DFT results

rhombohedral V4WC4O [R-3m] by r²SCAN+rVV10 => volume of the unit cell (hexagonal axes) 278.4 Å³, number of atoms in the cell 30, volume per atom 9.281 Å³
C54 titanium disilicide by LDA => volume of the unit cell 325.3 Å³, number of atoms in the cell 24, volume per atom 13.55 Å³
monoclinic In2Si2O7 (indium disilicate) [C2/m] by r²SCAN => volume of the unit cell 263.8 Å³, number of formula units Z 2, volume per atom 11.99 Å³
orthorhombic GeSiO4 [C2221] by GGA-PBEsol => volume of the unit cell 350.0 Å³, number of formula units Z 4
orthorhombic Fe8Pd3Pt2Ni3 [Amm2] by SevenNet-0 (machine-learned potential) => volume of the unit cell 413.9 Å³, number of atoms in the cell 32
Ba3Mn2As2Te2 [I4/mmm] by HSE => volume of the unit cell 542.9 Å³, number of formula units Z 2, volume per atom 30.16 Å³
monoclinic CsTlO [C2/m] by r²SCAN => volume of the unit cell (12 atoms) 343.0 Å³
rhombohedral BaSc2B2O7 [R32] by GGA-PBE => volume of the unit cell (hexagonal axes) 650.8 Å³, number of atoms in the cell 36
AgAlSnTe4 [I-4] by r²SCAN => volume of the unit cell 475.2 Å³, number of atoms in the cell 14
Heusler-type trimanganese silicide by GGA-PBEsol (remark: doubtful) => volume of the unit cell (Z = 4) 172.2 Å³
MnO [I-4m2] by GGA-PBEsol => volume of the unit cell (Z = 2) 48.18 Å³
tetragonal Cs3RbO2 [P-4m2] by LDA => volume of the unit cell 163.5 Å³, number of formula units Z 1
tetragonal Ga2PN [P-4m2] by LDA => volume of the unit cell (4 atoms) 60.77 Å³, volume per atom 15.19 Å³
cubic perovskite BaMoO3 [Pm-3m] by WC => volume of the unit cell 64.85 Å³, number of formula units Z 1
tetragonal CrMn5RhIr5Pd [I4mm] by r²SCAN => volume of the unit cell 358.0 Å³, number of formula units Z 2
rhombohedral GdEr4Al15 [R-3m] by r²SCAN => volume of the unit cell (hexagonal axes, Z = 3) 1131 Å³
Ra2CuTeO6 [I4/mmm] by r²SCAN => volume of the unit cell 288.4 Å³, number of atoms in the cell 20
hcp platinum [P63/mmc] by CHGNet 0.3.0 (machine-learned potential) => volume of the unit cell (2 atoms) 31.44 Å³
tetragonal HfSb2 (hafnium diantimonide) [I4/mmm] by PET-OMat-S (machine-learned potential) => volume of the unit cell 138.2 Å³, number of atoms in the cell 6
monoclinic Sr2Au4ZnAgAl4 [C2/m] by HSE => volume of the unit cell (24 atoms) 509.4 Å³, volume per atom 21.22 Å³
rock salt tin monosulfide [Fm-3m] by LDA => volume of the unit cell 183.3 Å³, number of formula units Z 4
hexagonal CsMo3Te3 [P63/m] by GGA-PBEsol => volume of the unit cell (14 atoms) 402.7 Å³
trigonal Li3YP2 [P-3m1] by PET-OMAD-S (machine-learned potential) => volume of the unit cell 93.60 Å³, number of atoms in the cell 6
orthorhombic LaIrZn3 [Cmcm] by r²SCAN => volume of the unit cell (20 atoms) 380.2 Å³, volume per atom 19.01 Å³